Calculated properties

| Compound | Symmetry | Case | Functional | Total magnetic moment per atom [μ_B/atom] |
|---|---|---|---|---|
| BeH2 | Cmce, orthorhombic | - | r2SCAN meta-GGA | 0.00 |
| SrCuO2 | Cmcm, orthorhombic | - | mBEEF | 0.24 |
| Y2HfN3 | R-3m, rhombohedral | - | r2SCAN meta-GGA | 0.00 |
| MoFe2Ge3 | Pmc21 | - | r2SCAN meta-GGA | 0.72 |
| Rb2CeP2S7 | C2, monoclinic | - | r²SCAN+rVV10 | 0.08 |
| Ba2SrGaO | P4/mmm, tetragonal | - | r²SCAN+rVV10 | 0.00 |
| Ba2SrFe3O9 | P-3m1, trigonal | shear strain of +2.25% between the [11-20] and [1-100] directions | HISS | 0.80 |
| Ti9Cd2Tl2Al2C5 | R3m, rhombohedral | - | r2SCAN meta-GGA | 0.00 |
| conichalcite (CaCu(AsO4)(OH)) | - | - | r²SCAN+U | 0.00 |
| WV3O8 | Immm, orthorhombic | - | r2SCAN meta-GGA | 0.42 |
| Ti3RuO8 | Immm, orthorhombic | - | r2SCAN meta-GGA | 0.00 |
| Y2Te | Pnma, orthorhombic | - | r²SCAN+rVV10 | 0.08 |